GGA-PBE predicts that HfO2 (space group Pca21) (-1% biaxial strain in the (001) plane) has a distance from hafnium to the furthest atom in its first coordination sphere of 2.232 Å and a strain along the (001) plane normal of 0.599 %.